At the a simulation of the tandem cell level, In2GaP3 (space group Imm2, #44) (thickness: 1500, lifetime: 10) shows a FF of the top cell of 86 %.